Calculated properties

CuSrBaGe (R3m, #160)
functional: r2SCAN+rVV10
layer net moment: 0.91 μB per formula unit
layer thickness between outermost nuclei: 4.03 Å
layer strain when freed: 1.1 %
layer spacing in the crystal: 8.46 Å
shortest contact between layers: 4.95 Å

GeIrSe4 (C2/m, #12)
functional: r2SCAN+rVV10
layer net moment: 0.46 μB per formula unit
layer thickness between outermost nuclei: 2.91 Å
layer spacing in the crystal: 5.60 Å
shortest contact between layers: 3.52 Å

C8H5CuN7O2 (P-1, #2)
functional: r2SCAN+rVV10
layer net moment: 1 μB per formula unit
layer thickness between outermost nuclei: 5.95 Å
layer spacing in the crystal: 6.55 Å
shortest contact between layers: 2.36 Å